Computed values

## hexagonal MgCuSb [P6$_{3}$mc], (10$\bar{1}$0) facet, d$_{slab}$ = 7.5 Å
MS0 results
electronic density of states near the Fermi level (within about 0.2 eV): 0.237 states/eV per atom

## Mn3Co4Ge [P4/mmm]
WC results
electronic density of states near the Fermi level (within about 0.2 eV): 0.615 states/eV per atom
degree of spin polarisation around E$_{F}$: 85.72 %
max. atomic spin moment m$_{s}$: 3.069 Bohr magnetons

## tetragonal TiMo$_{2}$Pt$_{2}$Al$_{3}$ [P4mm]
DFT (PBEsol) results
electronic density of states near the Fermi level (within about 0.2 eV): 0.592 states/eV per atom

## TaVMo, film with its surfaces parallel to the (100) planes, thickness: approx. 8 Å, indexing: ordered cell, substitution: Ti for outermost V
rMS-RPBEl results
electronic density of states near the Fermi level (within about 0.2 eV): 0.904 states/eV per atom

## orthorhombic Sr$_{2}$AgZn [Amm2]
r2SCAN meta-GGA results
electronic density of states near the Fermi level (within about 0.2 eV): 0.668 states/eV per atom
average v$_{F}$: 4.374 10⁵ m/s

## tetragonal CuSnSb$_{2}$ [I$\bar{4}$2d]
r2SCAN meta-GGA results
electronic density of states near the Fermi level (within about 0.2 eV): 0.502 states/eV per atom
arithmetic mean of the Voigt and Reuss shear moduli: 9.31 GPa
Young's modulus (Voigt–Reuss–Hill average): 26.40 GPa
single-crystal elastic constant C11: 59.65 GPa
single-crystal elastic constant C12: 52.86 GPa
single-crystal elastic constant C13: 48.49 GPa

## trigonal Mo$_{5}$RhPt$_{2}$ [P3m1]
r2SCAN meta-GGA results
electronic density of states near the Fermi level (within about 0.2 eV): 0.888 states/eV per atom

## Rh3PdGa2 [P-3m1]
vdW-DF2 results
electronic density of states near the Fermi level (within about 0.2 eV): 0.677 states/eV per atom

## tetragonal SrPtZnAs$_{2}$ [I$\bar{4}$m2]
r2SCAN meta-GGA results
electronic density of states near the Fermi level (within about 0.2 eV): 0.407 states/eV per atom

## trigonal Sc$_{3}$C$_{2}$ [P$\bar{3}$m1]
optB88-vdW results
electronic density of states near the Fermi level (within about 0.2 eV): 0.454 states/eV per atom

## orthorhombic Cd$_{3}$Ag [Cmmm]
DFT (PBEsol) results
electronic density of states near the Fermi level (within about 0.2 eV): 0.291 states/eV per atom
average v$_{F}$: 11.00 10⁵ m/s

## tetragonal SrPtZnAl$_{2}$ [I4mm]
HSE06 hybrid DFT results
electronic density of states near the Fermi level (within about 0.2 eV): 0.449 states/eV per atom
arithmetic mean of the Voigt and Reuss shear moduli: 31.44 GPa
Young's modulus (Voigt–Reuss–Hill average): 81.84 GPa
single-crystal elastic constant C11: 99.08 GPa
single-crystal elastic constant C12: 41.45 GPa
single-crystal elastic constant C13: 57.96 GPa